DFT results

Compound & Symmetry & Theory & Upper limit on the depth of the polar energy well [meV/atom] & E_nonpolar − E_polar [meV/atom] \\
\hline
CuH (copper hydride) & No. 186 & r²SCAN & 48.3 & 48.3 \\